Calculated properties

| Compound | Theory | μ_spin(Ce) [Bohr magnetons] |
|---|---|---|
| MgCu2-type CePt2 | RPBE | 0.85 |